First-principles data

Task: estimate the r2SCAN+rVV10 result for K2SnSbH (P21/m).
Answer: energy above the ground-state hull 0.0 meV per atom, atomization energy per atom 2.51 eV/atom, theoretical density 3.40 g/cm^3 and energy of formation including the spin-orbit interaction -0.422 eV/atom

Q: What does r2SCAN+U give for Li2FeWO6 (P1)?
A: The energy above the ground-state hull is 110 meV per atom and the theoretical density is 5.94 g/cm^3.